Computed values

* MnS2 [Fd-3m]: HSE06 total magnetic moment per formula unit 3.0 μB
* double perovskite MoFeBa2O6: PBE total magnetic moment per formula unit 4.0 μB
* BaAgP [P63/mmc]: r2SCAN+rVV10 total magnetic moment per formula unit 0.00 μB
* MnK2CsO4 [I-42m, #121]: RS-DDH (remark: other calculations of this phase find no net moment) total magnetic moment per formula unit 2.0 μB